DFT results

| Crystal | Space group | Functional | Remark | Result |
|---|---|---|---|---|
| tetragonal Cu₂IrNi | I4/mmm | N12 | - | density of states within about 0.2 eV of the Fermi level 1.617 states/eV per atom; mean Fermi velocity 1.681 10⁵ m/s; spin polarisation near the Fermi level -26.62 %; largest spin moment on one atom 0.253 μB |
| R-3m RbSmO₂ (10-14) covered by Fd-3m MgCu₂ (110) | - | r²SCAN+rVV10 | this method failed a lab check: work of separation | work of separation 1.18 J/m² |
| CoCu | P-3m1 | PBEsol | - | bulk modulus 201 GPa |
| SrRh3Ge2 | P6/mmm | r2SCAN | - | interband ε2 (0.5 eV) 36; interband ε2 (0.75 eV) 15; interband ε2 (1 eV) 12; interband ε2 (1.25 eV) 15; interband ε2 (1.5 eV) 26; interband ε2 (2 eV) 19 |